Computed values

At the PET-OMat-S (machine-learned potential) level, AgHg<sub>2</sub>InS<sub>4</sub> in Cm shows a cell volume V of 418.6 Å³ and a number of atoms in the cell of 16.

At the r²SCAN level, Sc<sub>3</sub>S<sub>4</sub> in Fd-3m shows a unit cell volume of 1233 Å³, a number of atoms in the cell of 56 and a volume per atom of 22.01 Å³.

At the r²SCAN level, Sc<sub>4</sub>Co<sub>3</sub>Ag in P4/mmm shows a volume of the conventional unit cell of 133.4 Å³ and a number of atoms in the cell of 8.

According to r²SCAN, LiCeCu2As2 in P-3m1 has a unit cell volume of 103.7 Å³, a number of atoms in the cell of 6 and a volume per atom of 17.28 Å³.

According to PET-OMAD-S (machine-learned potential), Ge3Se4 in C2/m has a cell volume (14 atoms) of 312.8 Å³.

At the r²SCAN level, CsMn<sub>2</sub>SbBr<sub>2</sub> in Cm shows a unit cell volume (144 atoms) of 4586 Å³.

According to PBEsol, Pt6AuSb in Fm-3m has a unit cell volume of 508.4 Å³ and a number of formula units Z of 4.

According to r²SCAN, KSrBiWO<sub>6</sub> in P4<sub>2</sub>/nnm has a unit-cell volume (Z = 4) of 586.4 Å³.

According to PBEsol, KY(SO4)2 in C2 has a unit cell volume of 339.6 Å³ and a number of atoms in the cell of 24.

According to r²SCAN, GdAlO<sub>2</sub> in P2<sub>1</sub>/c has a volume of the conventional unit cell of 814.1 Å³ and a number of formula units Z of 16.

At the PET-OMat-S (machine-learned potential) level, DyZn in Pm-3m shows a cell volume (2 atoms) of 45.34 Å³.

At the r²SCAN level, Mg5V4O9 in Immm shows a volume of the conventional unit cell of 344.5 Å³, a number of formula units Z of 2 and a volume per atom of 9.570 Å³.